First-principles data

| crystal | space group | case | method | remark | E_vac − EF [eV] | observed |
|---|---|---|---|---|---|---|
| CaMgGa2Al(100) | No. 119 | 8.5 Å thick | r2SCAN+rVV10 | - | 3.89 | - |
| 21R-silicon carbide(10-11) | No. 160 | C termination above Si, C, Si and C | r²SCAN | - | 4.85 | SiC (phase not stated): work function = 3.5 eV (thermionic emission) |
| In5S8(111) | No. 216 | a half layer of In termination above In and 4 S | r²SCAN | - | 5.85 | - |
| Ti2CS | P63/mmc | (10-10) surface, ending in S (out of Ti2S) over 2 Ti (out of Ti2S) and 2 C | r²SCAN | - | 3.95 | - |
| Ca3IrAl3Si2(10-10) | No. 189 | 5.9 Å thick | HSE06 | - | 3.33 | - |
| TiPd8(211) | No. 139 | - | r²SCAN | - | 4.65 | - |
| Ni3Ir2(10-11) | No. 166 | Ni termination above Ir | r²SCAN | - | 4.88 | - |
| Ca2AgSi3(001) | No. 69 | AgSi termination above 2 Si | r²SCAN | - | 4.90 | - |
| CaNbRh2(110) | No. 123 | 11.1 Å thick | r²SCAN | - | 3.51 | - |
| C15 ScIr2(110) | No. 227 | ScIr termination above Ir | r²SCAN | - | 3.88 | - |
| Hf5Sn3C(11-22) | No. 193 | - | r²SCAN | - | 3.89 | - |
| hexagonal tantalum disilicide(10-11) | - | Si termination above TaSi | r²SCAN | - | 4.57 | TaSi2 (P6222): work function = 4.71 eV (298 K) |
| AgCu5(010) | No. 65 | 10.9 Å thick | HSE06 | - | 4.38 | - |
| orthorhombic Ag3Sn(010) | - | 2 Ag termination above AgSn | r²SCAN | - | 4.24 | - |
| parkerite-type Ni3Bi2S2(001) | - | spin polarization neglected | r²SCAN | - | 4.46 | - |
| Fe6Ga2B(001) | No. 58 | - | r²SCAN | - | 4.05 | - |
| Y3NiAl3Ge2 | P-62m | (10-10) surface, ending in Y over Ge | r²SCAN | - | 3.03 | - |
| VMoRu(100) | No. 129 | 6.0 Å thick | BEEF-vdW | - | 4.11 | - |
| Rh3Zn2Sb(11-20) | No. 164 | 6.5 Å thick | r2SCAN+SOC | - | 4.75 | - |
| SrIr2As2(102) | No. 129 | - | r²SCAN | - | 4.00 | - |
| Sc4SbS3(10-12) | No. 194 | - | r2SCAN+rVV10 | - | 3.69 | - |
| Ni2Pd3 | P4/nmm | (105) surface | r²SCAN | - | 4.83 | - |
| LuFe4Ge2(100) | No. 136 | 10.5 Å thick | HSE12 | doubtful | 4.53 | - |
| L12 zirconium trialuminide(111) | No. 221 | - | r²SCAN | - | 4.39 | ZrAl3 (phase not stated): work function = 3.31 eV (1400 K, approximate) |